crystal, space group, theory, "calculated smallest direct band-gap energy E_g,dir [eV]"
Ba2P6O17, #14, r2SCAN, 6.06
Co2O(CO3)2, #5, r²SCAN+U, 1.72
SrCa3U2N6, #12, HSE06, 2.26
C14H13CuN3OS, #2, HSE06, 2.96